Calculated properties

At the PBE+D3(BJ) level, Janus SnSSe shows a unit cell volume of 71.78 Å³ and a number of formula units Z of 1.
At the r2SCAN level, Ir₆Sn₂GeB₆ (Fmmm, No. 69) shows a unit cell volume (60 atoms) of 754.0 Å³.
According to PET-OMat-S (machine-learned potential), Pb₃S₂BrCl (Cm, No. 8) has a unit cell volume (Z = 2) of 469.5 Å³.
At the PBEsol level, rock-salt ZnO (Fm-3m) shows a unit cell volume (Z = 4) of 77.63 Å³.
According to r2SCAN, YHfN₂ (P4/mmm, No. 123) has a unit cell volume (Z = 1) of 51.68 Å³.
At the PBEsol level, PtCuGe₂ (Pnnm, No. 58) shows a unit cell volume (8 atoms) of 127.9 Å³.
According to PBEsol, Hf₂ZrGeO₈ (Pmm2, No. 25) has a unit cell volume of 129.1 Å³ and a number of atoms in the cell of 12.
At the r2SCAN level, Pb₂MgWO₆ (Pnma, No. 62) shows a unit cell volume (Z = 4) of 522.0 Å³.
At the HSE06 level, Cd₁₁Si₄O₁₈F₂ (P4mm, No. 99) shows a unit cell volume (35 atoms) of 466.9 Å³ and a volume per atom of 13.34 Å³.
At the HSE06 level, CsRbMgCdSb₂ (Pmm2, No. 25) shows a unit cell volume of 215.1 Å³ and a number of formula units Z of 1.
At the PBEsol level, CsBe4P3 (P4/mmm) shows a unit cell volume (Z = 1) of 132.1 Å³.
At the PBE+D3(BJ) level, ordered As₂SSeBr₁.₅Cl₀.₅ (Pm, No. 6) shows a unit cell volume of 288.8 Å³ and a number of atoms in the cell of 12.
According to HISS, Ag2AlAsS4 (P1) has a unit cell volume (8 atoms) of 176.4 Å³.
According to PET-OMAD-S+D3(BJ) (machine-learned potential), Cd2HgZnTe4 (Pm) has a unit cell volume of 251.6 Å³, a number of formula units Z of 1 and a volume per atom of 31.45 Å³.
At the r2SCAN level, RuTaO5 (P21/c) shows a unit cell volume of 317.8 Å³ and a number of formula units Z of 4.
According to r2SCAN+SOC, Nb₂IrPt₅ (I4/mmm, No. 139) has a unit cell volume of 248.2 Å³ and a number of atoms in the cell of 16.
According to OFR2, TiPdNiGa (F4̄3m, No. 216) has a unit cell volume of 217.1 Å³, a number of atoms in the cell of 16 and a volume per atom of 13.57 Å³.
According to PBE, wolframite-type MgWO₄ (P2/c, No. 13) has a unit cell volume (Z = 2) of 135.6 Å³ and a volume per atom of 11.30 Å³.
At the PBEsol level, As₂Al₂N₃P (Pmm2, No. 25) shows a unit cell volume of 112.7 Å³, a number of atoms in the cell of 8 and a volume per atom of 14.09 Å³.
According to r2SCAN, Hf3Ru3As2P (P-62m) has a unit cell volume (9 atoms) of 140.5 Å³ and a volume per atom of 15.61 Å³.
At the r2SCAN level, Hf2O3S (Pcca) shows a unit cell volume (Z = 4) of 292.8 Å³ and a volume per atom of 12.20 Å³.
At the LDA level, Cd2BeSe3 (I-4m2) shows a unit cell volume of 277.4 Å³, a number of formula units Z of 2 and a volume per atom of 23.11 Å³.
At the PET-OMAD-S (machine-learned potential) level, InAl₂P₂Sb (P3m1, No. 156) shows a unit cell volume of 146.2 Å³ and a number of formula units Z of 1.
At the PBE+U level, Cr₂Co₃O₈ (Cmce, No. 64) shows a unit cell volume (52 atoms) of 574.1 Å³.